Simulation summary

r2SCAN+rVV10 gives SrAg2Br4 (I422) a unit cell volume (Z = 2) of 391.4 Å³ and a volume per atom of 27.96 Å³.

PET-MAD-S 1.6 (machine-learned potential) predicts that strontium aluminum germanide (SrAl2Ge2) (#164) has a unit cell volume (Z = 1) of 116.0 Å³ and a volume per atom of 23.20 Å³.

r²SCAN gives the Sr-Hg compound SrHg3 (#194) a unit cell volume of 219.5 Å³ and a number of atoms in the cell of 8.

r²SCAN predicts that TaMnFe4 (F-43m) has a unit cell volume of 311.8 Å³ and a number of atoms in the cell of 24.

PBEsol predicts that beta-NiZn (Pm-3m) has a unit cell volume (2 atoms) of 22.98 Å³ and a volume per atom of 11.49 Å³.

r²SCAN predicts that barium lead osmium oxide (BaPbOsO6) (#149) has a unit cell volume (9 atoms) of 152.7 Å³ and a volume per atom of 16.97 Å³.

r2SCANh gives strontium silver oxide (SrAg3O4) (#223) a unit cell volume of 220.6 Å³ and a number of atoms in the cell of 16.

r2SCAN+D3(BJ) gives GaS (gallium monosulfide) (#194) a unit cell volume (4 atoms) of 70.66 Å³.

LDA gives arsenolamprite (arsenic) a unit cell volume of 168.4 Å³, a number of atoms in the cell of 8 and a volume per atom of 21.05 Å³.

PBE predicts that calcium platinum oxide (CaPt3O4) (#223) has a unit cell volume (Z = 2) of 200.7 Å³.

r²SCAN predicts that WFe4NiAl4 (P4/nmm) has a unit cell volume (20 atoms) of 235.4 Å³.

PBEsol gives Tb2Ca3Si3O12 (#230) a unit cell volume of 1973 Å³ and a number of formula units Z of 8.